Calculated properties

At the DFT (r2SCAN) level, AsP2BrO8 (C2/m, #12) shows an energy above hull of 57 meV/atom, a cohesive energy of 4.39 eV/atom and a density of 3.41 g/cm³.